| formula | symmetry | functional | remark | result |
|---|---|---|---|---|
| BaGeP2Se8 | C2/m | TM | - | unit cell volume 602.2 Å³; number of formula units Z 2 |
| CuSr | P6_3/mmc | r²SCAN+rVV10 | - | volume of the conventional unit cell (8 atoms) 244.9 Å³ |
| TiHfPb2O6 | Fm-3m | r²SCAN+rVV10 | - | volume of the conventional unit cell 514.7 Å³; number of formula units Z 4; volume per atom 12.87 Å³ |
| ZrTeSe2 | P2_1/m | r²SCAN+rVV10 | - | volume of the unit cell (8 atoms) 205.8 Å³ |
| Ga2Ti3Hf | P-3m1 | r²SCAN | - | conventional cell volume 100.5 Å³; number of formula units Z 1 |
| MgSrSb | I4/mmm | TM | - | volume of the unit cell 346.3 Å³; number of atoms in the cell 12; volume per atom 28.86 Å³ |
| BaCsSi2NH6F22 | P1 | r²SCAN | - | unit cell volume 455.7 Å³; number of formula units Z 1 |
| Hf5Ti3Zn2 | Amm2 | GGA-PBEsol | - | volume of the unit cell 368.8 Å³; number of atoms in the cell 20 |
| CoFeLa2Si2 | P-4m2 | GGA-PBEsol | - | unit cell volume (6 atoms) 114.4 Å³; volume per atom 19.06 Å³ |
| Sr3Pd4Ge4 | I-43m | r²SCAN | - | unit cell volume (22 atoms) 483.6 Å³; volume per atom 21.98 Å³ |
| manganese telluride | P6_3/mmc | PET-OMat-S (machine-learned potential) | doubtful: it relaxed to a cell whose proportions differ from the given one's by over 8% | unit cell volume (4 atoms) 92.94 Å³ |
| NaK2OF | P4/nmm | r²SCAN | - | unit-cell volume 177.1 Å³; number of formula units Z 2 |
| Bi2SnCuCo3Zr3 | P3m1 | r²SCAN+rVV10 | - | unit-cell volume (Z = 1) 179.1 Å³; volume per atom 17.91 Å³ |
| SnCu3 | P6_3/mmc | GGA-PBEsol | - | conventional cell volume 111.1 Å³; number of atoms in the cell 8; volume per atom 13.88 Å³ |
| lithium hydrosulfide | Ama2 | optPBE-vdW | - | cell volume 190.9 Å³; number of atoms in the cell 12 |
| diyttrium carbide | R-3m | GGA-PBEsol | - | conventional cell volume (hexagonal axes) 200.8 Å³; number of formula units Z 3 |